Calculated properties

Ti6Mn3TlCd2 in Cmmm, orthorhombic | DFT-r2SCAN | cell volume: 382.2 Å³ | number of atoms in the cell: 24
Sr2AuO3 in C2/m, monoclinic | DFT-r2SCAN | cell volume: 389.5 Å³ | number of atoms in the cell: 24